First-principles data

When CaPd$_{3}$Ti$_{4}$O$_{12}$ (Im$\bar{3}$) is calculated with r2SCAN, the O quadrupolar asymmetry parameter η$_{Q}$ is 0.79, the magnitude of the O quadrupole coupling constant is 3.52 MHz and the highest nuclear quadrupole resonance frequency of oxygen is 0.965 MHz.
When Na$_{4}$TlCu$_{3}$F$_{12}$ (Im$\bar{3}$) is calculated with r²SCAN+U, the Cu quadrupolar asymmetry parameter η$_{Q}$ is 0.05, the magnitude of the Cu quadrupole coupling constant is 86.9 MHz, the highest nuclear quadrupole resonance frequency of copper is 43.5 MHz, the main component V$_{zz}$ of the EFG tensor at F is 12.4 ×10²¹ V/m² and the F quadrupolar asymmetry parameter η$_{Q}$ is 0.13.
We ran r2SCAN on La$_{2}$Ni$_{3}$Ir (R$\bar{3}$m) and found that its La quadrupolar asymmetry parameter η$_{Q}$ is 0.00, its main component V$_{zz}$ of the EFG tensor at Ni is -2.92 ×10²¹ V/m² and its Ni quadrupolar asymmetry parameter η$_{Q}$ is 0.75.
When La$_{2}$Pt$_{6}$Al (P$\bar{3}$m1) is calculated with r2SCAN, the La quadrupolar asymmetry parameter η$_{Q}$ is 0.00, the main component V$_{zz}$ of the EFG tensor at Al is -2.56 ×10²¹ V/m² and the Al quadrupolar asymmetry parameter η$_{Q}$ is 0.00.
We ran r2SCAN on YbRuIrGe$_{2}$ (I$\bar{4}$m2) and found that its Ru quadrupolar asymmetry parameter η$_{Q}$ is 0.00, its main component V$_{zz}$ of the EFG tensor at Ge is 5.39 ×10²¹ V/m² and its Ge quadrupolar asymmetry parameter η$_{Q}$ is 0.44.
When HfNb2Au6 (R-3m) is calculated with r2SCAN, the Nb quadrupolar asymmetry parameter η$_{Q}$ is 0.00.
When MoFeRhPt (I$\bar{4}$m2) is calculated with r2SCAN, the Mo quadrupolar asymmetry parameter η$_{Q}$ is 0.00, the main component V$_{zz}$ of the EFG tensor at Fe is 2.50 ×10²¹ V/m² and the Fe quadrupolar asymmetry parameter η$_{Q}$ is 0.00.
When CoPdCu (P4/nmm) is calculated with r2SCAN, the Cu quadrupolar asymmetry parameter η$_{Q}$ is 0.00, the magnitude of the Cu quadrupole coupling constant is 2.58 MHz and the highest nuclear quadrupole resonance frequency of copper is 1.29 MHz.
We ran r2SCAN on ordered Sr$_{0.5}$Ca$_{0.5}$ (Pmmn) and found that its Sr quadrupolar asymmetry parameter η$_{Q}$ is 0.50 and its Ca quadrupolar asymmetry parameter η$_{Q}$ is 0.89.
When GdCu$_{3}$Mn$_{4}$O$_{12}$ (Im$\bar{3}$) is calculated with r²SCAN+U, the Mn quadrupolar asymmetry parameter η$_{Q}$ is 0.00, the magnitude of the Mn quadrupole coupling constant is 9.04 MHz, the highest nuclear quadrupole resonance frequency of manganese is 2.71 MHz, the main component V$_{zz}$ of the EFG tensor at O is -8.06 ×10²¹ V/m², the O quadrupolar asymmetry parameter η$_{Q}$ is 0.89 and the magnitude of the O quadrupole coupling constant is 4.99 MHz.
When InCr2S4 (Fd-3m) is calculated with r2SCAN, the S quadrupolar asymmetry parameter η$_{Q}$ is 0.00, the magnitude of the S quadrupole coupling constant is 11.4 MHz and the highest nuclear quadrupole resonance frequency of sulfur is 5.72 MHz.
When NpPt$_{6}$B$_{2}$ (P6/mmm) is calculated with r2SCAN, the B quadrupolar asymmetry parameter η$_{Q}$ is 0.00.